Calculated properties

Crystal  Space group  Method  Result
rhombohedral NdBO3 (neodymium orthoborate)  R-3c, no. 167  DFT (r2SCAN)  unit cell volume (hexagonal axes) 399.0 Å³; number of formula units Z 6
rhombohedral SnGe4SSe4  R3m, no. 160  hybrid DFT (HSE06)  unit cell volume (hexagonal axes) 712.5 Å³; number of formula units Z 3
NaH  Fm-3m  DFT-PBEsol  unit cell volume 110.0 Å³; number of atoms in the cell 8; volume per atom 13.75 Å³
β-sodium azide  -  DFT-PBEsol  unit cell volume (hexagonal axes) 174.8 Å³; number of formula units Z 3
tetradymite-type Bi2Se2Te  -  r2SCAN+D3(BJ)  unit cell volume (hexagonal axes, 15 atoms) 462.4 Å³
Pb2MgN6Ge6O6  R-3  DFT-PBEsol  unit cell volume (hexagonal axes) 987.8 Å³; number of atoms in the cell 63
triclinic ordered Sb2Se0.75S2.25  P-1, no. 2  HSE06+D3  unit cell volume (40 atoms) 943.2 Å³
tetragonal Rb5RhSeO2  P4/mmm, no. 123  DFT-PBEsol  unit cell volume 284.0 Å³; number of formula units Z 1; volume per atom 31.56 Å³
orthorhombic RbCoNp2S4  Cmcm, no. 63  DFT (r2SCAN)  unit cell volume (32 atoms) 783.4 Å³
K2Ti2F4Br3Cl  I4mm  DFT (r2SCAN)  unit cell volume 539.4 Å³; number of formula units Z 2
tetragonal Cr8Co  I4/mmm, no. 139  DFT (r2SCAN)  unit cell volume (Z = 2) 227.2 Å³
antiperovskite Sr3PbO  -  PBEsol+D3(BJ)  unit cell volume 128.8 Å³; number of atoms in the cell 5
tetragonal BeAg2PbSe4  I-4, no. 82  r2SCAN+rVV10  unit cell volume 397.4 Å³; number of formula units Z 2
tetragonal ordered PtCd0.5Zn0.5  P4/mmm, no. 123  DFT-PBEsol  unit cell volume 61.30 Å³; number of atoms in the cell 4
monoclinic Ca2La4CoNi3  Cm, no. 8  PET-OMat-S (machine-learned potential)  unit cell volume 530.3 Å³; number of formula units Z 2
cubic BeZrIrAl  F-43m, no. 216  DFT-PBEsol  unit cell volume (16 atoms) 235.3 Å³
SnS2  I-42d  DFT-PBEsol  unit cell volume 330.4 Å³; number of atoms in the cell 12; volume per atom 27.53 Å³
tetragonal Na4BaI5  P4/nmm, no. 129  DFT (r2SCAN)  unit cell volume (20 atoms) 734.0 Å³
cubic Ca6SiGeN2  Fm-3m, no. 225  DFT-PBEsol  unit cell volume 856.6 Å³; number of atoms in the cell 40
tetragonal CaRu2Ge2  I4/mmm, no. 139  DFT (LDA)  unit cell volume 172.5 Å³; number of atoms in the cell 10
Sb2SSe2  R3m  rVV10  unit cell volume (hexagonal axes) 407.7 Å³; number of atoms in the cell 15
tetragonal NbIr8  I4/mmm, no. 139  DFT (r2SCAN)  unit cell volume (18 atoms) 261.3 Å³
layered lithium titanium disulfide  P-3m1, no. 164  DFT (LDA)  unit cell volume (4 atoms) 58.92 Å³
monoclinic YAlTa2O8  P2, no. 3  SevenNet-0 (machine-learned potential)  unit cell volume 142.2 Å³; number of formula units Z 1
Cr2In4SeS7  Cm  DFT (r2SCAN)  unit cell volume 623.8 Å³; number of formula units Z 2; volume per atom 22.28 Å³
tetragonal Hf2SnGeSi4O16  P-4m2, no. 115  DFT-PBE  unit cell volume (24 atoms) 257.4 Å³
TaB  Cmcm  PET-OMat-S (machine-learned potential)  unit cell volume 90.84 Å³; number of formula units Z 4; volume per atom 11.36 Å³
monoclinic Li2CrO3  C2/c, no. 15  DFT (r2SCAN)  unit cell volume 194.4 Å³; number of formula units Z 4
Ti2MoReS8  Pmm2  PBE+D3(BJ)  unit cell volume 210.1 Å³; number of formula units Z 1
rocksalt cadmium oxide  -  PET-OMAD-S (machine-learned potential)  unit cell volume (Z = 4) 103.7 Å³
GaAlBi2  P-4m2  optB88-vdW  unit cell volume 134.9 Å³; number of formula units Z 1
monoclinic CoIrPt2Cu2  C2/m, no. 12  MACE-MPA-0 (machine-learned potential)  unit cell volume (Z = 2) 164.4 Å³; volume per atom 13.70 Å³